CaCo3Pd4O12 (Im-3) by r2SCAN+U => electronic density of states at the Fermi level N(EF) 0.37 per eV per atom